DFT results

monoclinic HfTi2Ni4As4 [#6] by r2SCAN + SOC (remark: The undoped crystal's own electrons and holes change the coefficient by 10 μV/K or more up to 10²⁰ per cm³ at 300 K, up to 10²¹ at 600 K and up to 10²¹ at 900 K, and the second set's often at heavier doping and lower temperature too. Those values, of which some even have their sign reversed, hang on the overlap, and on giving electrons and holes the same relaxation time. r2SCAN can close a real gap. HSE06 gives these bands no gap) => undoped electrical conductivity normalised by relaxation time τ (third principal axis, 300 K) 9.4 ×10¹⁸ per Ω m s, undoped electrical conductivity normalised by relaxation time τ (third principal axis, 600 K) 12 ×10¹⁸ per Ω m s, undoped electrical conductivity normalised by relaxation time τ (third principal axis, 900 K) 14 ×10¹⁸ per Ω m s
cubic HoAlF6 [#225] by r2SCAN meta-GGA => valence-band separation E_v1 − E_v2 0.00 eV
tetragonal FeNiZn2 [#123] by r2SCAN meta-GGA => spectral width of the hyperbolic regime 0.00 eV, average imaginary part of the interband relative permittivity (800–2500 nm) 28
triclinic C10H10N4O2 [#2] by HSE06 hybrid DFT => calculated minimum direct band gap 3.22 eV, calculated fundamental gap including spin–orbit effects 3.18 eV
A15 V3Sb by r2SCAN meta-GGA => unscreened Drude plasma energy 2.01 eV, lowest volume plasmon energy E_p 21.14 eV, −ε′/ε″ (633 nm) 0.13, solar absorptance α_s (opaque) 38 %, VLT (10 nm film) 14 %, average imaginary part of the interband relative permittivity (800–2500 nm) 46
monoclinic NbNi2Te3 [#11] by r2SCAN+rVV10 => orbital-resolved DOS at E_F for Ni 3d (eV⁻¹ per Ni atom) 0.56, orbital-resolved DOS at E_F for Nb 4d (eV⁻¹ per Nb atom) 0.46, orbital-resolved DOS at E_F for Te 5s (eV⁻¹ per Te atom) 0.007, orbital-resolved DOS at E_F for Te 5p (eV⁻¹ per Te atom) 0.28
KTlO [C2/m], (010) surface, 5.4 Å film by HSEsol => surface electron affinity (EA) 2.2 eV
orthorhombic Ba(NO3)Cl [#62], Cl_O center, Wyckoff 8d, x = 0.07, y = 0.55, z = 0.35 by r2SCAN with HSE06 band edges (remark: further charges may be stable) => number of unpaired electrons (q = +1) 0.00, number of unpaired electrons (q = 0) 1, number of unpaired electrons (q = -1) 0.00
trigonal Sc2NH2 [#164] by r2SCAN meta-GGA => intraband plasma frequency 3.89 eV, v_F,rms 4.33 ×10⁵ m/s, figure of merit ρ_0λ 14.9 ×10⁻¹⁶ Ω m², minimum plasma frequency 3.72 eV, largest principal plasma frequency 4.21 eV, best-axis ρλ 12.0 ×10⁻¹⁶ Ω m²
orthorhombic InAsS3 [#36] by G0W0 with spin-orbit coupling => calculated band gap 1.5 eV
orthorhombic Ba4Pd2Si21 [#40] by r2SCAN meta-GGA => Bader volume averaged over Ba sites 25.7 Å³, Bader volume averaged over Pd sites 23.2 Å³, Bader volume averaged over Si sites 19.6 Å³
Cu2SnSeS2 [Cmc21], at 300 K by r2SCAN meta-GGA => frequency at 50% cumulative lattice thermal conductivity 31 cm⁻¹, frequency at 90% cumulative lattice thermal conductivity 58 cm⁻¹
LiCaYPd2 [Pnma] by GGA-PBEsol => crystallographic density D_x 5.35 g/cm^3, E_compound − E_competing phases 64 meV/atom, N(E_F) 0.43 per eV per atom
PbTa2O6 [Pnma], temperature: 300 by Boltzmann equation in the hybrid HSE06 => average κ_L at 300 K (HSE06, BTE) 2.31 W m-1 K-1, lowest principal lattice thermal conductivity (LTC) at 300 K from an HSE06 phonon BTE calculation 1.44 W m-1 K-1, max/min LTC anisotropy at 300 K (DFT-HSE06 + BTE) 2.61, mean relative phonon linewidth at 300 K (BTE, HSE06) 4.32 %, proportion of lattice thermal conductivity due to interband phonon tunnelling at 300 K (Boltzmann transport, HSE06) 30.67 %
rhombohedral Mg2CoCr3S8 [#166] by r2SCAN meta-GGA => maximum local magnetic moment 2.76 Bohr magnetons, magnetization 0.00 T, E(lowest non-FM order) − E(FM) -4 meV per magnetic atom
tetragonal MnTl3 [#136], (001) face by r2SCAN meta-GGA => electron work function 3.9 eV